formula	space group	case	functional	remark	result
InGaS3	Cmc21	electrons	r2SCAN + spin-orbit coupling	-	thermoelectric power (TEP) at 600 K with doping of 1e+18 per cubic centimetre -419 uV/K; thermoelectric power (TEP) at 600 K with doping of 1e+19 per cubic centimetre -231 uV/K; thermoelectric power (TEP) at 600 K with doping of 1e+20 per cubic centimetre -116 uV/K; thermoelectric power (TEP) at 600 K with doping of 1e+21 per cubic centimetre -89 uV/K
TmAgSn	P6_3mc, No. 186	CB electrons	HSE06	-	thermoelectric power (TEP) at 600 K with doping of 1e+18 per cubic centimetre -21 uV/K; thermoelectric power (TEP) at 600 K with doping of 1e+19 per cubic centimetre -21 uV/K; thermoelectric power (TEP) at 600 K with doping of 1e+20 per cubic centimetre -21 uV/K; thermoelectric power (TEP) at 600 K with doping of 1e+21 per cubic centimetre -21 uV/K
Cs2Pt3Se4	Fmmm, No. 69	valence-band holes	r2SCAN + spin-orbit coupling	-	thermoelectric power (TEP) at 600 K with doping of 1e+18 per cubic centimetre 608 uV/K; thermoelectric power (TEP) at 600 K with doping of 1e+19 per cubic centimetre 411 uV/K; thermoelectric power (TEP) at 600 K with doping of 1e+20 per cubic centimetre 225 uV/K; thermoelectric power (TEP) at 600 K with doping of 1e+21 per cubic centimetre 96 uV/K
SrCaZnP2	Cmc21	holes	r2SCAN + spin-orbit coupling	The undoped crystal's own electrons and holes change the coefficient by 10 μV/K or more up to 10¹⁸ per cm³ at 600 K and up to 10¹⁹ at 900 K, and the second set's often at heavier doping and lower temperature too. Those values hang on the gap, and on giving electrons and holes the same relaxation time. r2SCAN usually makes a gap too narrow. HSE06 gives these bands a gap of 0.99 eV	thermoelectric power (TEP) at 600 K with doping of 1e+18 per cubic centimetre 493 uV/K; thermoelectric power (TEP) at 600 K with doping of 1e+19 per cubic centimetre 330 uV/K; thermoelectric power (TEP) at 600 K with doping of 1e+20 per cubic centimetre 155 uV/K; thermoelectric power (TEP) at 600 K with doping of 1e+21 per cubic centimetre 55 uV/K
Sr2CuInO3S	P4/nmm, No. 129	valence-band holes	r2SCAN + spin-orbit coupling	The undoped crystal's own electrons and holes change the coefficient by 10 μV/K or more up to 10¹⁸ per cm³ at 900 K, and the second set's often at heavier doping and lower temperature too. Those values hang on the gap, and on giving electrons and holes the same relaxation time. r2SCAN usually makes a gap too narrow. HSE06 gives these bands a gap of 2.00 eV	thermoelectric power (TEP) at 600 K with doping of 1e+18 per cubic centimetre 673 uV/K; thermoelectric power (TEP) at 600 K with doping of 1e+19 per cubic centimetre 474 uV/K; thermoelectric power (TEP) at 600 K with doping of 1e+20 per cubic centimetre 277 uV/K; thermoelectric power (TEP) at 600 K with doping of 1e+21 per cubic centimetre 87 uV/K
SrCa2Te3	Immm, No. 71	valence-band holes	HSE06 + spin-orbit coupling	-	thermoelectric power (TEP) at 600 K with doping of 1e+18 per cubic centimetre 543 uV/K; thermoelectric power (TEP) at 600 K with doping of 1e+19 per cubic centimetre 346 uV/K; thermoelectric power (TEP) at 600 K with doping of 1e+20 per cubic centimetre 161 uV/K; thermoelectric power (TEP) at 600 K with doping of 1e+21 per cubic centimetre 49 uV/K
Ba3SrCa2Te6	C2/m, No. 12	valence-band holes	r2SCAN + spin-orbit coupling	-	thermoelectric power (TEP) at 600 K with doping of 1e+18 per cubic centimetre 559 uV/K; thermoelectric power (TEP) at 600 K with doping of 1e+19 per cubic centimetre 362 uV/K; thermoelectric power (TEP) at 600 K with doping of 1e+20 per cubic centimetre 181 uV/K; thermoelectric power (TEP) at 600 K with doping of 1e+21 per cubic centimetre 54 uV/K
half-Heusler ScNiSb	-	valence-band holes	HSE06 + spin-orbit coupling	-	thermoelectric power (TEP) at 600 K with doping of 1e+18 per cubic centimetre 100 uV/K; thermoelectric power (TEP) at 600 K with doping of 1e+19 per cubic centimetre 296 uV/K; thermoelectric power (TEP) at 600 K with doping of 1e+20 per cubic centimetre 175 uV/K; thermoelectric power (TEP) at 600 K with doping of 1e+21 per cubic centimetre 58 uV/K
Ca2Zr3O8	C2/m	holes	r2SCAN + spin-orbit coupling	-	thermoelectric power (TEP) at 600 K with doping of 1e+18 per cubic centimetre 804 uV/K; thermoelectric power (TEP) at 600 K with doping of 1e+19 per cubic centimetre 605 uV/K; thermoelectric power (TEP) at 600 K with doping of 1e+20 per cubic centimetre 407 uV/K; thermoelectric power (TEP) at 600 K with doping of 1e+21 per cubic centimetre 209 uV/K
Li8TaNb7O24	R3	electrons	r2SCAN + spin-orbit coupling	-	thermoelectric power (TEP) at 600 K with doping of 1e+18 per cubic centimetre -811 uV/K; thermoelectric power (TEP) at 600 K with doping of 1e+19 per cubic centimetre -612 uV/K; thermoelectric power (TEP) at 600 K with doping of 1e+20 per cubic centimetre -415 uV/K; thermoelectric power (TEP) at 600 K with doping of 1e+21 per cubic centimetre -221 uV/K
BeGeAs2	I-42d	holes	HSE06 + spin-orbit coupling	-	thermoelectric power (TEP) at 600 K with doping of 1e+18 per cubic centimetre 536 uV/K; thermoelectric power (TEP) at 600 K with doping of 1e+19 per cubic centimetre 342 uV/K; thermoelectric power (TEP) at 600 K with doping of 1e+20 per cubic centimetre 169 uV/K; thermoelectric power (TEP) at 600 K with doping of 1e+21 per cubic centimetre 64 uV/K
Cu2GeS3	Imm2	electrons	r2SCAN + spin-orbit coupling	The undoped crystal's own electrons and holes change the coefficient by 10 μV/K or more up to 10¹⁹ per cm³ at 300 K, up to 10²⁰ at 600 K and up to 10²⁰ at 900 K, and the second set's often at heavier doping and lower temperature too. Those values hang on the overlap, and on giving electrons and holes the same relaxation time. r2SCAN can close a real gap. HSE06 gives these bands a gap of 0.65 eV	thermoelectric power (TEP) at 600 K with doping of 1e+18 per cubic centimetre -40 uV/K; thermoelectric power (TEP) at 600 K with doping of 1e+19 per cubic centimetre -47 uV/K; thermoelectric power (TEP) at 600 K with doping of 1e+20 per cubic centimetre -99 uV/K; thermoelectric power (TEP) at 600 K with doping of 1e+21 per cubic centimetre -60 uV/K
anti-Ruddlesden–Popper Ca4Bi2O	-	CB electrons	r2SCAN + spin-orbit coupling	The undoped crystal's own electrons and holes change the coefficient by 10 μV/K or more up to 10¹⁸ per cm³ at 900 K, and the second set's often at heavier doping and lower temperature too. Those values hang on the gap, and on giving electrons and holes the same relaxation time. r2SCAN usually makes a gap too narrow. HSE06 gives these bands a gap of 0.87 eV	thermoelectric power (TEP) at 600 K with doping of 1e+18 per cubic centimetre -440 uV/K; thermoelectric power (TEP) at 600 K with doping of 1e+19 per cubic centimetre -251 uV/K; thermoelectric power (TEP) at 600 K with doping of 1e+20 per cubic centimetre -106 uV/K
Sr2RuH6	Fm-3m, No. 225	CB electrons	r2SCAN + spin-orbit coupling	-	thermoelectric power (TEP) at 600 K with doping of 1e+18 per cubic centimetre -644 uV/K; thermoelectric power (TEP) at 600 K with doping of 1e+19 per cubic centimetre -447 uV/K; thermoelectric power (TEP) at 600 K with doping of 1e+20 per cubic centimetre -254 uV/K; thermoelectric power (TEP) at 600 K with doping of 1e+21 per cubic centimetre -95 uV/K
La2AlN3	C2/c, No. 15	CB electrons	r2SCAN + spin-orbit coupling	-	thermoelectric power (TEP) at 600 K with doping of 1e+18 per cubic centimetre -663 uV/K; thermoelectric power (TEP) at 600 K with doping of 1e+19 per cubic centimetre -465 uV/K; thermoelectric power (TEP) at 600 K with doping of 1e+20 per cubic centimetre -271 uV/K; thermoelectric power (TEP) at 600 K with doping of 1e+21 per cubic centimetre -104 uV/K
Ga2AlTe3	C2/m	holes	r2SCAN + spin-orbit coupling	-	thermoelectric power (TEP) at 600 K with doping of 1e+18 per cubic centimetre 584 uV/K; thermoelectric power (TEP) at 600 K with doping of 1e+19 per cubic centimetre 386 uV/K; thermoelectric power (TEP) at 600 K with doping of 1e+20 per cubic centimetre 195 uV/K; thermoelectric power (TEP) at 600 K with doping of 1e+21 per cubic centimetre 57 uV/K
molybdenum dinitride	P6_3/mmc, No. 194	valence-band holes	r2SCAN + spin-orbit coupling	The undoped crystal's own electrons and holes change the coefficient by 10 μV/K or more up to 10¹⁸ per cm³ at 900 K, and the second set's often at heavier doping and lower temperature too. Those values hang on the gap, and on giving electrons and holes the same relaxation time. r2SCAN usually makes a gap too narrow. HSE06 gives these bands a gap of 1.50 eV	thermoelectric power (TEP) at 600 K with doping of 1e+18 per cubic centimetre 594 uV/K; thermoelectric power (TEP) at 600 K with doping of 1e+19 per cubic centimetre 398 uV/K; thermoelectric power (TEP) at 600 K with doping of 1e+20 per cubic centimetre 216 uV/K; thermoelectric power (TEP) at 600 K with doping of 1e+21 per cubic centimetre 80 uV/K
O3-NaRhO2	-	valence-band holes	r2SCAN + spin-orbit coupling	The undoped crystal's own electrons and holes change the coefficient by 10 μV/K or more up to 10¹⁸ per cm³ at 900 K, and the second set's often at heavier doping and lower temperature too. Those values hang on the gap, and on giving electrons and holes the same relaxation time. r2SCAN usually makes a gap too narrow. HSE06 gives these bands a gap of 3.22 eV; The holes are so heavy that they may hop rather than move in bands, which the calculation assumes	thermoelectric power (TEP) at 600 K with doping of 1e+18 per cubic centimetre 878 uV/K; thermoelectric power (TEP) at 600 K with doping of 1e+19 per cubic centimetre 680 uV/K; thermoelectric power (TEP) at 600 K with doping of 1e+20 per cubic centimetre 481 uV/K; thermoelectric power (TEP) at 600 K with doping of 1e+21 per cubic centimetre 282 uV/K
BaZn(CO3)F2	P6_3/m, No. 176	valence-band holes	r2SCAN + spin-orbit coupling	The holes are so heavy that they may hop rather than move in bands, which the calculation assumes	thermoelectric power (TEP) at 600 K with doping of 1e+18 per cubic centimetre 864 uV/K; thermoelectric power (TEP) at 600 K with doping of 1e+19 per cubic centimetre 666 uV/K; thermoelectric power (TEP) at 600 K with doping of 1e+20 per cubic centimetre 467 uV/K; thermoelectric power (TEP) at 600 K with doping of 1e+21 per cubic centimetre 265 uV/K
Sb2SeS2	R-3m, No. 166	CB electrons	r2SCAN + spin-orbit coupling	The undoped crystal's own electrons and holes change the coefficient by 10 μV/K or more up to 10¹⁸ per cm³ at 600 K and up to 10¹⁹ at 900 K, and the second set's often at heavier doping and lower temperature too. Those values hang on the gap, and on giving electrons and holes the same relaxation time. r2SCAN usually makes a gap too narrow. HSE06 gives these bands a gap of 0.76 eV	thermoelectric power (TEP) at 600 K with doping of 1e+18 per cubic centimetre -413 uV/K; thermoelectric power (TEP) at 600 K with doping of 1e+19 per cubic centimetre -274 uV/K; thermoelectric power (TEP) at 600 K with doping of 1e+20 per cubic centimetre -102 uV/K; thermoelectric power (TEP) at 600 K with doping of 1e+21 per cubic centimetre -90 uV/K
LGS	P3, No. 143	CB electrons	HSE06 + spin-orbit coupling	-	thermoelectric power (TEP) at 600 K with doping of 1e+18 per cubic centimetre -469 uV/K; thermoelectric power (TEP) at 600 K with doping of 1e+19 per cubic centimetre -274 uV/K; thermoelectric power (TEP) at 600 K with doping of 1e+20 per cubic centimetre -105 uV/K
HgGeSe	Pmn2_1, No. 31	CB electrons	r2SCAN + spin-orbit coupling	The undoped crystal's own electrons and holes change the coefficient by 10 μV/K or more up to 10¹⁹ per cm³ at 600 K and up to 10¹⁹ at 900 K, and the second set's often at heavier doping and lower temperature too. Those values hang on the gap, and on giving electrons and holes the same relaxation time. r2SCAN usually makes a gap too narrow. HSE06 gives these bands a gap of 0.45 eV	thermoelectric power (TEP) at 600 K with doping of 1e+18 per cubic centimetre -224 uV/K; thermoelectric power (TEP) at 600 K with doping of 1e+19 per cubic centimetre -298 uV/K; thermoelectric power (TEP) at 600 K with doping of 1e+20 per cubic centimetre -136 uV/K; thermoelectric power (TEP) at 600 K with doping of 1e+21 per cubic centimetre -59 uV/K
GST-124	Pbam, No. 55	valence-band holes	r2SCAN + spin-orbit coupling	The undoped crystal's own electrons and holes change the coefficient by 10 μV/K or more up to 10¹⁸ per cm³ at 300 K, up to 10²⁰ at 600 K and up to 10²⁰ at 900 K, and the second set's often at heavier doping and lower temperature too. Those values, of which some even have their sign reversed, hang on the gap, and on giving electrons and holes the same relaxation time. r2SCAN usually makes a gap too narrow. HSE06 gives these bands a gap of 0.38 eV	thermoelectric power (TEP) at 600 K with doping of 1e+18 per cubic centimetre -7 uV/K; thermoelectric power (TEP) at 600 K with doping of 1e+19 per cubic centimetre 92 uV/K; thermoelectric power (TEP) at 600 K with doping of 1e+20 per cubic centimetre 221 uV/K; thermoelectric power (TEP) at 600 K with doping of 1e+21 per cubic centimetre 75 uV/K
Cs2In3	I4/mmm, No. 139	CB electrons	r2SCAN + spin-orbit coupling	The undoped crystal's own electrons and holes change the coefficient by 10 μV/K or more up to 10¹⁹ per cm³ at 300 K, up to 10¹⁹ at 600 K and up to 10²⁰ at 900 K, and the second set's often at heavier doping and lower temperature too. Those values hang on the overlap, and on giving electrons and holes the same relaxation time. r2SCAN can close a real gap. HSE06 gives these bands a gap of 0.16 eV	thermoelectric power (TEP) at 600 K with doping of 1e+18 per cubic centimetre -78 uV/K; thermoelectric power (TEP) at 600 K with doping of 1e+19 per cubic centimetre -83 uV/K; thermoelectric power (TEP) at 600 K with doping of 1e+20 per cubic centimetre -77 uV/K
ordered Sn0.5Ge0.5Te	R3m, No. 160	CB electrons	r2SCAN + spin-orbit coupling	The undoped crystal's own electrons and holes change the coefficient by 10 μV/K or more up to 10²⁰ per cm³ at 300 K, up to 10²⁰ at 600 K and up to 10²⁰ at 900 K, and the second set's often at heavier doping and lower temperature too. Those values hang on the overlap, and on giving electrons and holes the same relaxation time. r2SCAN can close a real gap. HSE06 gives these bands a gap of 0.05 eV	thermoelectric power (TEP) at 600 K with doping of 1e+18 per cubic centimetre -86 uV/K; thermoelectric power (TEP) at 600 K with doping of 1e+19 per cubic centimetre -99 uV/K; thermoelectric power (TEP) at 600 K with doping of 1e+20 per cubic centimetre -157 uV/K; thermoelectric power (TEP) at 600 K with doping of 1e+21 per cubic centimetre -79 uV/K
Sr2MgSb2	Cmc21	holes	HSE06 + spin-orbit coupling	-	thermoelectric power (TEP) at 600 K with doping of 1e+18 per cubic centimetre 554 uV/K; thermoelectric power (TEP) at 600 K with doping of 1e+19 per cubic centimetre 357 uV/K; thermoelectric power (TEP) at 600 K with doping of 1e+20 per cubic centimetre 176 uV/K; thermoelectric power (TEP) at 600 K with doping of 1e+21 per cubic centimetre 49 uV/K
Sr2MgTeO6	C2/m	electrons	r2SCAN + spin-orbit coupling	-	thermoelectric power (TEP) at 600 K with doping of 1e+18 per cubic centimetre -481 uV/K; thermoelectric power (TEP) at 600 K with doping of 1e+19 per cubic centimetre -286 uV/K; thermoelectric power (TEP) at 600 K with doping of 1e+20 per cubic centimetre -116 uV/K
tellurium(IV) oxide	Ima2, No. 46	CB electrons	HSE06 + spin-orbit coupling	-	thermoelectric power (TEP) at 600 K with doping of 1e+18 per cubic centimetre -650 uV/K; thermoelectric power (TEP) at 600 K with doping of 1e+19 per cubic centimetre -452 uV/K; thermoelectric power (TEP) at 600 K with doping of 1e+20 per cubic centimetre -256 uV/K; thermoelectric power (TEP) at 600 K with doping of 1e+21 per cubic centimetre -93 uV/K
K2B2S7	C2/c, No. 15	valence-band holes	r2SCAN + spin-orbit coupling	-	thermoelectric power (TEP) at 600 K with doping of 1e+18 per cubic centimetre 710 uV/K; thermoelectric power (TEP) at 600 K with doping of 1e+19 per cubic centimetre 512 uV/K; thermoelectric power (TEP) at 600 K with doping of 1e+20 per cubic centimetre 316 uV/K; thermoelectric power (TEP) at 600 K with doping of 1e+21 per cubic centimetre 136 uV/K
Ca2Sb	I4/mmm	holes	r2SCAN + spin-orbit coupling	The undoped crystal's own electrons and holes change the coefficient by 10 μV/K or more up to 10²⁰ per cm³ at 300 K, up to 10²¹ at 600 K and up to 10²¹ at 900 K, and the second set's often at heavier doping and lower temperature too. Those values, of which some even have their sign reversed, hang on the gap, and on giving electrons and holes the same relaxation time. r2SCAN usually makes a gap too narrow. HSE06 gives these bands a gap of 0.43 eV	thermoelectric power (TEP) at 600 K with doping of 1e+18 per cubic centimetre -73 uV/K; thermoelectric power (TEP) at 600 K with doping of 1e+19 per cubic centimetre -67 uV/K; thermoelectric power (TEP) at 600 K with doping of 1e+20 per cubic centimetre 2 uV/K; thermoelectric power (TEP) at 600 K with doping of 1e+21 per cubic centimetre 114 uV/K
BaZn2P2	I4/mmm, No. 139	CB electrons	r2SCAN + spin-orbit coupling	The undoped crystal's own electrons and holes change the coefficient by 10 μV/K or more up to 10¹⁸ per cm³ at 300 K, up to 10¹⁹ at 600 K and up to 10¹⁹ at 900 K, and the second set's often at heavier doping and lower temperature too. Those values hang on the gap, and on giving electrons and holes the same relaxation time. r2SCAN usually makes a gap too narrow. HSE06 gives these bands a gap of 0.53 eV	thermoelectric power (TEP) at 600 K with doping of 1e+18 per cubic centimetre -77 uV/K; thermoelectric power (TEP) at 600 K with doping of 1e+19 per cubic centimetre -172 uV/K; thermoelectric power (TEP) at 600 K with doping of 1e+20 per cubic centimetre -98 uV/K
CaBiO3	P2_1/c, No. 14	valence-band holes	r2SCAN + spin-orbit coupling	The undoped crystal's own electrons and holes change the coefficient by 10 μV/K or more up to 10¹⁹ per cm³ at 900 K, and the second set's often at heavier doping and lower temperature too. Those values hang on the gap, and on giving electrons and holes the same relaxation time. r2SCAN usually makes a gap too narrow. HSE06 gives these bands a gap of 1.44 eV	thermoelectric power (TEP) at 600 K with doping of 1e+18 per cubic centimetre 697 uV/K; thermoelectric power (TEP) at 600 K with doping of 1e+19 per cubic centimetre 500 uV/K; thermoelectric power (TEP) at 600 K with doping of 1e+20 per cubic centimetre 302 uV/K; thermoelectric power (TEP) at 600 K with doping of 1e+21 per cubic centimetre 112 uV/K